Calculated properties

crystal  space group  case  theory  remark  result
tin(IV) sulfide  P42/nmc, No. 137  -  a model fitted to full electron-phonon transport (PBEsol, on bands fitted to HSE06's)  -  p-type PF_max (averaged over directions, model fitted to full electron-phonon matrix elements) 8.0 μW/(cm K²)
glassy Hf0.65Zr0.19Y0.11Ti0.05O1.94  -  -  r2SCAN+rVV10  a learned potential made the glass  Cahill–Pohl κ_min at 300 K 0.94 W m⁻¹ K⁻¹; Cahill-Pohl minimum thermal conductivity at high temperature 1.1 W m⁻¹ K⁻¹; longitudinal sound velocity 4.97 km/s; shear sound velocity 2.59 km/s
YAl7N8  Cm  Mg on Al's site, site 2a at 0.1 0 0.67  r2SCAN with HSE06 band edges  further charges may be stable  number of unpaired spins in charge state 0 1; number of unpaired spins in charge state -1 0.00
Ca2La2CuTi3O12  P4/mmm, No. 123  -  DFT-r2SCAN  -  hull distance 62 meV atom⁻¹; energy of cohesion 6.41 eV atom⁻¹; ρ_calc 5.10 g/cm³
CaCuF4  Pnc2, No. 30  -  DFT-r2SCAN  -  average electron effective mass 4.80 m_e
Ti4CO2  P-3m1  -  r2SCAN+rVV10  -  ρ_calc 5.15 g/cm³; ΔE vs. competing phases 22 meV atom⁻¹; energy of cohesion 6.73 eV atom⁻¹; N(EF) 0.36 per eV per atom
Sc3MgRu  Pmma  -  DFT-r2SCAN  -  formation enthalpy -0.27 eV atom⁻¹
BaVOF4  Fdd2  (110) surface, ending in OF over F  r2SCAN+U  -  specific surface energy 0.32 J/m^2
guanidinium tribromocadmate  C2/c, No. 15  electrons in the conduction band  HSE06 + SOC  -  maximum S²σ/τ at 300 K 2.8 ×10¹⁰ W/(m K² s); maximum S²σ/τ at 600 K 7.4 ×10¹⁰ W/(m K² s); maximum S²σ/τ at 900 K 13 ×10¹⁰ W/(m K² s)
CdZnSe2  Pmc21  -  HSE12s  without LO-TO splitting  maximum zone-center phonon frequency (no LO-TO splitting) 211 cm-1
Ti2Au2AlIn  P-4m2, No. 115  -  DFT-PBEsol  -  calculated energy gap 0.56 eV
hafnium trisulphide (130) surface  Cmcm, No. 63  outermost layer S, subsurface S (out of HfS), Hf (out of HfS), S and S, from the bulk band edges  DFT-HSE06  -  VBM depth below vacuum 6.17 eV